According to r2SCAN, hexagonal ScIr3B3 [P63/m] has a reflectance at a wavelength of 450 nm of 53 %, a reflectance at a wavelength of 550 nm of 48 %, a reflectance at a wavelength of 633 nm of 46 % and a reflectance at a wavelength of 650 nm of 47 %.

At the r2SCAN level, trigonal Y2HfAs3 [P-3m1] shows a reflectance at a wavelength of 450 nm of 38 %, a reflectance at a wavelength of 550 nm of 35 %, a reflectance at a wavelength of 633 nm of 30 % and a reflectance at a wavelength of 650 nm of 29 %.

At the r2SCAN level, tetragonal Pd5SnBi [P4/mmm] shows a reflectance at a wavelength of 450 nm of 54 %, a reflectance at a wavelength of 550 nm of 60 %, a reflectance at a wavelength of 633 nm of 63 % and a reflectance at a wavelength of 650 nm of 64 %.

At the r2SCAN level, tetragonal SrNi4Ga8 [I4/mmm] shows a reflectance at a wavelength of 450 nm of 52 %, a reflectance at a wavelength of 550 nm of 50 %, a reflectance at a wavelength of 633 nm of 53 % and a reflectance at a wavelength of 650 nm of 55 %.